First-principles data

r2SCAN gives the (0001) surface of CuSnNb3S6 [P63, #173] a surface formation energy of 0.24 J/m2.
r2SCAN gives the (201) surface of Sc3Se4 [C2/m, #12] (top layer Se, then Sc) a surface formation energy of 0.50 J/m2.
r2SCAN gives the (10-11) surface of La6SbO12 [R-3, #148] (top layer O, then LaO) a surface formation energy of 0.94 J/m2.
PET-OMat-S (machine-learned potential) gives the (010) surface of MgCdZn2Se4 [Cm, #8] (10.3 Å film) a surface formation energy of 0.32 J/m2.
r2SCAN gives the (01-12) surface of Lu2Fe3Al [R-3m, #166] a surface formation energy of 1.73 J/m2.
PBEsol predicts that the (11-20) surface of TaMoN [R3m, #160] (5.9 Å film) (remark: doubtful: the cell's symmetry or starting geometry may have kept it from a lower structure) has a surface formation energy of 2.96 J/m2.
r2SCAN gives the (20-21) surface of Sc4Zr2Tc3Al3 [P-3m1, #164] a surface formation energy of 1.94 J/m2.
r2SCAN predicts that the (110) surface of LaMoN3 [C2/c, #15] has a surface formation energy of 0.84 J/m2.
r2SCAN gives the (210) surface of Nb5GaSb2 [I4/mcm, #140] a surface formation energy of 1.85 J/m2.
r2SCAN predicts that the (010) surface of ordered Mg0.2Hg0.8Te [R3m, #160] (4.6 Å film) has a surface formation energy of 0.16 J/m2.
r2SCAN gives the (010) surface of MnFe4Ga [P-1, #2] a surface formation energy of 1.98 J/m2.
HSE06 gives the (100) surface of Y2Au2Sn [P42/mnm, #136] (11.7 Å film) (remark: doubtful: it includes the strain energy of another functional's geometry) a surface formation energy of 1.26 J/m2.
r2SCAN gives the (100) surface of Cd3Zn2SeTe4 [I-4m2, #119] (4.4 Å film) a surface formation energy of 0.24 J/m2.
PBEsol gives the (001) surface of Bi2Al4O9 [Pbam] a surface formation energy of 0.84 J/m2.
HSE06 gives the (100) surface of MoNi8 [I4/mmm, #139] (3.7 Å film) (remark: doubtful: it includes the strain energy of another functional's geometry) a surface formation energy of 1.36 J/m2.
r2SCAN gives the (10-10) surface of Ti [P6/mmm] (ending in half a plane of Ti over Ti) a surface formation energy of 2.45 J/m2. When Ti (phase not stated) is measured, the mean surface energy is 1.69 J/m² (at the melting point).